DFT (LDA) gives PbTlTi6N [P4mm, #99] a volume of the conventional unit cell of 138.9 Å³ and a number of atoms in the cell of 9.